formula & symmetry & method & result \\
\hline
orthorhombic Al$_{6}$CuCo$_{5}$ & Cmmm & r2SCAN meta-GGA & Cu-site V$_{zz}$ -0.82 ×10²¹ V/m²; Cu-site field-gradient asymmetry parameter 0.12; magnitude of e²qQ/h at the Cu site 4.37 MHz; highest Cu NQR frequency 2.19 MHz \\
triclinic TiCu$_{3}$Cl$_{2}$F$_{6}$ & P$\bar{1}$ & r2SCAN+U & Ti-site V$_{zz}$ -7.18 ×10²¹ V/m²; Ti-site field-gradient asymmetry parameter 0.08; magnitude of e²qQ/h at the Ti site 42.9 MHz; highest Ti NQR frequency 9.18 MHz; Cl-site V$_{zz}$ -9.57 ×10²¹ V/m²; Cl-site field-gradient asymmetry parameter 0.92 \\
orthorhombic RhSbS & Pca2$_{1}$ & r2SCAN meta-GGA & Rh-site V$_{zz}$ -3.87 ×10²¹ V/m²; Rh-site field-gradient asymmetry parameter 0.31; Sb-site V$_{zz}$ 36.4 ×10²¹ V/m²; Sb-site field-gradient asymmetry parameter 0.07; magnitude of e²qQ/h at the Sb site 478 MHz; highest Sb NQR frequency 143 MHz \\
Cu2CdGeTe2Se2 & C2 & r2SCAN+rVV10 & Se-site V$_{zz}$ 26.0 ×10²¹ V/m²; Se-site field-gradient asymmetry parameter 0.29 \\
triclinic C$_{10}$H$_{7}$ClN$_{4}$ & P$\bar{1}$ & r2SCAN+rVV10 & Cl-site V$_{zz}$ 35.5 ×10²¹ V/m²; Cl-site field-gradient asymmetry parameter 0.01; magnitude of e²qQ/h at the Cl site 70.1 MHz; highest Cl NQR frequency 35.1 MHz \\
orthorhombic WGd$_{2}$O$_{6}$ & P2$_{1}$2$_{1}$2$_{1}$ & r2SCAN meta-GGA & W-site V$_{zz}$ 14.3 ×10²¹ V/m²; W-site field-gradient asymmetry parameter 0.63 \\
Ti5Pt6Zn & Immm & r2SCAN meta-GGA & Zn-site V$_{zz}$ -0.83 ×10²¹ V/m²; Zn-site field-gradient asymmetry parameter 0.90; magnitude of e²qQ/h at the Zn site 2.46 MHz; highest Zn NQR frequency 0.661 MHz \\
triclinic C$_{14}$H$_{9}$Cl$_{2}$N & P$\bar{1}$ & r2SCAN+rVV10 & N-site V$_{zz}$ -9.32 ×10²¹ V/m²; N-site field-gradient asymmetry parameter 0.09; magnitude of e²qQ/h at the N site 4.61 MHz; highest N NQR frequency 3.56 MHz \\
orthorhombic Ni$_{4}$Y$_{3}$Ge$_{4}$ & Immm & r2SCAN meta-GGA & Ni-site V$_{zz}$ -3.31 ×10²¹ V/m²; Ni-site field-gradient asymmetry parameter 0.41; magnitude of e²qQ/h at the Ni site 13.0 MHz; highest Ni NQR frequency 6.67 MHz \\
gamma-Ag$_{3}$SI & - & r2SCAN meta-GGA & Ag-site V$_{zz}$ -10.9 ×10²¹ V/m²; Ag-site field-gradient asymmetry parameter 0.23; S-site V$_{zz}$ 2.24 ×10²¹ V/m²; S-site field-gradient asymmetry parameter 0.00; magnitude of e²qQ/h at the S site 3.75 MHz; highest S NQR frequency 1.88 MHz \\
cubic AlRbCs$_{2}$Cl$_{6}$ & Fm$\bar{3}$m & r2SCAN+rVV10 & Cs-site V$_{zz}$ 0.00 ×10²¹ V/m²; Rb-site V$_{zz}$ 0.00 ×10²¹ V/m²; Al-site V$_{zz}$ 0.00 ×10²¹ V/m²; Cl-site V$_{zz}$ 9.60 ×10²¹ V/m²; Cl-site field-gradient asymmetry parameter 0.00; magnitude of e²qQ/h at the Cl site 19.0 MHz \\
hexagonal AlTaTiC & P6$_{3}$mc & r2SCAN meta-GGA & Ti-site V$_{zz}$ 2.19 ×10²¹ V/m²; Ti-site field-gradient asymmetry parameter 0.00; magnitude of e²qQ/h at the Ti site 13.1 MHz; highest Ti NQR frequency 2.80 MHz; Ta-site V$_{zz}$ 10.3 ×10²¹ V/m²; Ta-site field-gradient asymmetry parameter 0.00 \\